DFT results

Task: estimate the HSE06, on the structure from r2SCAN+U result for CaV3O8 (space group P21/m).
Answer: high-frequency dielectric constant (HSE06) 10.30

Task: estimate the HSE06, on the structure from r2SCAN result for orthorhombic scandium molybdate.
Answer: high-frequency dielectric constant (HSE06) 3.00

Task: estimate the HSE06, on the structure from r2SCANh result for La2InN3 (space group C2/c).
Answer: high-frequency dielectric constant (HSE06) 7.17